First-principles data

Crystal	Space group	Method	Remark	Result
wurtzite BP	P63mc	r²SCAN	signs depend on the cell's orientation	ions' part of the Pockels coefficient (r13) 0.05 pm/V; ions' part of the Pockels coefficient (r51) 0.07 pm/V; ions' part of the Pockels coefficient (r33) -0.22 pm/V
TiOF2	C2221	r2SCAN and r2SCAN+rVV10	signs depend on the cell's orientation	ions' part of the Pockels coefficient (r52) 0.86 pm/V; ions' part of the Pockels coefficient (r41) -0.45 pm/V; ions' part of the Pockels coefficient (r63) -0.46 pm/V
Sr3Mo2N6	Imm2	r²SCAN	signs depend on the cell's orientation	ions' part of the Pockels coefficient (r51) 4.69 pm/V; ions' part of the Pockels coefficient (r13) 1.56 pm/V; ions' part of the Pockels coefficient (r33) 1.15 pm/V; ions' part of the Pockels coefficient (r23) 0.27 pm/V; ions' part of the Pockels coefficient (r42) 0.27 pm/V
HfP2S6	R3	r2SCAN and r2SCAN+rVV10	signs depend on the cell's orientation	ions' part of the Pockels coefficient (r22) -2.20 pm/V; ions' part of the Pockels coefficient (r41) 0.43 pm/V; ions' part of the Pockels coefficient (r33) 0.05 pm/V; ions' part of the Pockels coefficient (r11) -0.05 pm/V; ions' part of the Pockels coefficient (r51) -0.02 pm/V; ions' part of the Pockels coefficient (r13) 0.00 pm/V
SrCaCr2O8	I-4m2	r²SCAN	signs depend on the cell's orientation	ions' part of the Pockels coefficient (r13) 0.82 pm/V; ions' part of the Pockels coefficient (r51) 0.62 pm/V
BaSi4O9	P321	r²SCAN	signs depend on the cell's orientation	ions' part of the Pockels coefficient (r11) 0.69 pm/V; ions' part of the Pockels coefficient (r41) -0.07 pm/V
Ba2ZnHfS5	Cmc2_1	r2SCAN and r2SCAN+rVV10	signs depend on the cell's orientation	ions' part of the Pockels coefficient (r51) 1.22 pm/V; ions' part of the Pockels coefficient (r13) 0.86 pm/V; ions' part of the Pockels coefficient (r33) -0.32 pm/V; ions' part of the Pockels coefficient (r23) -0.22 pm/V; ions' part of the Pockels coefficient (r42) 0.37 pm/V
Mg2SnSiP4	I-4	r²SCAN	signs depend on the cell's orientation	ions' part of the Pockels coefficient (r63) -0.32 pm/V; ions' part of the Pockels coefficient (r41) -0.22 pm/V; ions' part of the Pockels coefficient (r51) -0.04 pm/V; ions' part of the Pockels coefficient (r13) -0.15 pm/V
KNa2CuO2	I4mm	r²SCAN	signs depend on the cell's orientation	ions' part of the Pockels coefficient (r33) -1.52 pm/V; ions' part of the Pockels coefficient (r51) 0.24 pm/V; ions' part of the Pockels coefficient (r13) -0.26 pm/V
Ca8N4Se	F-43m	r²SCAN	signs depend on the cell's orientation	ions' part of the Pockels coefficient (r41) 0.84 pm/V
CsXeF7	P2_13	r²SCAN	signs depend on the cell's orientation	ions' part of the Pockels coefficient (r41) -1.09 pm/V